First-principles data

PBE predicts that SnSiS3 in P21/c, No. 14 has a volume of the conventional unit cell (20 atoms) of 528.2 Å³.
SevenNet-l3i5 (machine-learned potential) predicts that rock-salt iron mononitride (remark: not the ground state) has a volume of the conventional unit cell (8 atoms) of 68.18 Å³ and a volume per atom of 8.523 Å³.
r2SCAN gives BaMgAuAg in R3m a volume of the conventional unit cell (hexagonal axes) of 332.6 Å³ and a number of atoms in the cell of 12.
PBE predicts that NbWNi2B2 in P21/m, No. 11 has a volume of the conventional unit cell of 128.9 Å³ and a number of formula units Z of 2.